First-principles data

| formula | space group | case | functional | remark | result |
|---|---|---|---|---|---|
| monoclinic CuLaTe2 | P21/c, #14 | - | r2SCAN+rVV10 | - | hole mass (at 10° from [101]) 0.19 m_e; hole mass (at 13° from [10−1]) 0.76 m_e; hole mass (along b) 1.0 m_e |
| rhombohedral CuF8Li5 | R-3m, #166 | - | r²SCAN | - | distance to the next valence band of its spin 0.00 eV |
| orthorhombic BaCl4Zn | Pnna, #52 | - | r2SCAN+rVV10 | - | gap slope with pressure 51.9 meV/GPa; theoretical gap slope with log volume -1.37 eV; theoretical least direct gap slope with log volume -1.37 eV; hydrostatic bulk modulus 26.4 GPa |
| cubic GeIrLa(001) surface | P213, #198 | t_film = 9.7 Å | MS-PBEl | doubtful: it includes the strain energy of another functional's geometry | surface energy 1.3 J/m2 |